Ba4Ag6F19 (I23) | r²SCAN | electrons per atom (filled shells, Ag 4d) 9.4 | band centre from the Fermi level (filled shells, Ag 4d) -2.86 eV | electrons per atom (filled shells, Ba 5p) 6.0 | band centre from the Fermi level (filled shells, Ba 5p) -10.61 eV | electrons per atom (filled shells, F 2p) 5.7 | band centre from the Fermi level (filled shells, F 2p) -3.62 eV
orthorhombic Ca1 Cu2 Ga1 Ge1 (Imm2) | r²SCAN | states at the Fermi level per eV per atom of its element (Ca 3d) 0.36 | states at the Fermi level per eV per atom of its element (Cu 3d) 0.11 | states at the Fermi level per eV per atom of its element (Ga 4s) 0.057 | states at the Fermi level per eV per atom of its element (Ga 4p) 0.30 | states at the Fermi level per eV per atom of its element (Ge 4s) 0.030 | states at the Fermi level per eV per atom of its element (Ge 4p) 0.45
non-crystalline P$_7$Si$_{23}$Zr$_{70}$ | r²SCAN (remark: a learned potential made the glass) | density 5.952 g/cm³ | mean coordination 11.823 | mean bond length 3.064 Å | formation energy -0.573 eV/atom
orthorhombic Al1 Ca2 Rh2 Zn1 (Ibam) | r²SCAN | resistivity times mean free path along worst axis 31.5 ×10⁻¹⁶ Ω m²